When MnFePd3Co3 (P2/m) is calculated with MACE-MPA-0 (machine-learned potential), the volume of the unit cell is 106.6 Å³ and the number of formula units Z is 1.

We ran r2SCAN on cubic Sc4CuAg (F-43m) and found that its conventional cell volume (Z = 16) is 1970 Å³.

We ran r2SCAN on tetragonal NiCu3 (P4/mmm) and found that its volume of the conventional unit cell is 44.52 Å³ and its number of formula units Z is 1.

When PdCo2Si6 (P-3m1) is calculated with PBEsol, the unit cell volume is 121.5 Å³ and the number of formula units Z is 1.